MnPdBi in F-43m | r²SCAN | net moment per formula unit: 4.30 μB
TlBiS$_2$ (thallium bismuth sulfide) in Fd$\bar{3}$m, no. 227 | r²SCAN | net moment per formula unit: 0.00 μB
Ta$_2$Co$_3$Ir in R$\bar{3}$m, no. 166 | SCAN (remark: another spin order may be lower) | net moment per formula unit: 4.33 μB
FePt$_6$Ni in P4/mmm, no. 123 | PBEsol+SOC | net moment per formula unit: 4.64 μB
BeSiAsP in Cc, no. 9 | r²SCAN | net moment per formula unit: 0.00 μB
MgAg$_2$In in Fm$\bar{3}$m, no. 225 | r²SCAN | net moment per formula unit: 0.00 μB
Cu$_6$CoNi in P$\bar{6}$m2, no. 187 | PBEsol+SOC (remark: another spin order may be lower) | net moment per formula unit: 1.63 μB
Cu$_3$Nb$_7$O$_{19}$ in P2$_1$, no. 4 | r²SCAN+U | net moment per formula unit: 0.00 μB
KIO$_3$ (potassium iodate) in P1, no. 1 | r²SCAN | net moment per formula unit: 0.00 μB
K$_2$PdBr$_2$F$_2$ in Pmm2, no. 25 | r²SCAN+rVV10 | net moment per formula unit: 0.00 μB
Zr$_3$SiO in Cmcm, no. 63 | r²SCAN | net moment per formula unit: 0.00 μB
UIn2CaTe4 in P2/m | r²SCAN+rVV10 | net moment per formula unit: 2.22 μB
Y$_2$Pd$_8$Si$_3$As$_2$ in Cmce, no. 64 | r²SCAN | net moment per formula unit: 0.00 μB
Ti$_2$CoH$_6$ in Fm$\bar{3}$m, no. 225 | r²SCAN | net moment per formula unit: 0.00 μB
CdSnF$_4$ in Pc, no. 7 | r²SCAN+rVV10 | net moment per formula unit: 0.00 μB
Li3SrCaPN4 in P21 | HSE06 | net moment per formula unit: 0.00 μB
MnC6O6N2H6S2F6 in P-1 | r²SCAN+U+rVV10 | net moment per formula unit: 5.00 μB
ZnWO$_4$ (zinc tungstate) in P2/c, no. 13 | r²SCAN | net moment per formula unit: 0.00 μB
ScVCoB6 in Pbam | r²SCAN | net moment per formula unit: 0.00 μB
PON (phosphorus oxynitride) in I2$_1$2$_1$2$_1$, no. 24 | r²SCAN | net moment per formula unit: 0.00 μB
LiMgPtP in F-43m | PBE | net moment per formula unit: 0.00 μB
MnPd in P2$_1$/c, no. 14 | r²SCAN | net moment per formula unit: 0.00 μB
TlAg$_8$V$_7$F$_{48}$ in P2$_1$/m, no. 11 | r²SCAN (remark: the magnetic order is undecided) | net moment per formula unit: 0.00 μB
NbI$_3$Br$_2$ in P6$_3$/mmc, no. 194 | optB86b-vdW | net moment per formula unit: 0.00 μB